First-principles data

compound, space group, functional, result
AuInO2 (gold indium oxide), No. 166, WC, conventional cell volume (hexagonal axes) 178.7 Å³; number of atoms in the cell 12; volume per atom 14.89 Å³
GaAl2Sb3 (gallium aluminum antimonide), No. 156, PBEsol, unit cell volume 173.4 Å³; number of atoms in the cell 6; volume per atom 28.90 Å³
AuPt2Sn, P4/mmm, PET-OMat-S (machine-learned potential), conventional cell volume (4 atoms) 70.13 Å³
HfPtSi, F-43m, r2SCAN, volume of the conventional unit cell (12 atoms) 224.2 Å³; volume per atom 18.69 Å³
TiFe2Pb intermetallic, No. 225, PBEsol, volume of the unit cell (16 atoms) 221.9 Å³
MgCaO2 (magnesium calcium oxide), No. 166, PET-MAD-S 1.6+D3(BJ) (machine-learned potential), unit-cell volume (hexagonal axes) 135.6 Å³; number of atoms in the cell 12
Cu2O(SeO3), No. 76, r²SCAN+U, unit-cell volume (Z = 4) 337.4 Å³
InAl5NAs5, P3m1, SevenNet-0 (machine-learned potential), unit cell volume 266.9 Å³; number of atoms in the cell 12; volume per atom 22.24 Å³
Li2VMoO4 (lithium vanadium molybdenum oxide), No. 2, PBEsol, cell volume V (8 atoms) 68.07 Å³; volume per atom 8.509 Å³
RbNa2H3, Immm, mBEEF, volume of the conventional unit cell (Z = 2) 227.8 Å³
Sr2TiRuO6 (strontium titanium ruthenium oxide), No. 123, PBEsol, unit cell volume 117.7 Å³; number of atoms in the cell 10
NaCl-type MgSe, -, r2SCAN, volume of the conventional unit cell (Z = 4) 163.2 Å³
Cs2ThCl6 (cesium thorium chloride), No. 225, r²SCAN+rVV10, volume of the conventional unit cell 1197 Å³; number of atoms in the cell 36
Cd6ZnHg3Se2Te8, C2, SevenNet-0 (machine-learned potential), unit cell volume 1380 Å³; number of formula units Z 2
Sc4Ga3Si, Pmm2, r2SCAN, cell volume (Z = 1) 155.6 Å³
MgPd6Al intermetallic, No. 123, PBEsol, volume of the unit cell (8 atoms) 116.6 Å³; volume per atom 14.58 Å³